{"compound": "rhombohedral PdCoSi4", "space_group": "R-3m, rhombohedral", "method": "PBEsol", "cell volume V (hexagonal axes) [Å³]": 251.9, "number of formula units Z": 3}
{"compound": "tetragonal CuZn2AlS4", "space_group": "I-4, tetragonal", "method": "PET-OMAD-S (machine-learned potential)", "cell volume V (Z = 2) [Å³]": 298.0}
{"compound": "trigonal CdZnSe2", "space_group": "P3m1, trigonal", "method": "MACE-MPA-0 (machine-learned potential)", "cell volume V (4 atoms) [Å³]": 107.5}
{"compound": "orthorhombic Au3Pd2", "space_group": "Immm, orthorhombic", "method": "HSE12", "cell volume V (10 atoms) [Å³]": 164.6}
{"compound": "rhombohedral Au2AsSe", "space_group": "R-3m, rhombohedral", "method": "HSE12s", "cell volume V (hexagonal axes, 12 atoms) [Å³]": 236.7, "volume per atom [Å³]": 19.73}
{"compound": "BaSr3AsBiO", "space_group": "I4mm", "method": "PBEsol", "cell volume V [Å³]": 420.7, "number of formula units Z": 2}
{"compound": "TaNbW4Mo2", "space_group": "P-4m2", "method": "r2SCAN", "cell volume V [Å³]": 130.3, "number of formula units Z": 1}
{"compound": "Rh2CoSe6", "space_group": "C2/m", "method": "PET-OMat-S (machine-learned potential)", "cell volume V [Å³]": 339.2, "number of formula units Z": 2}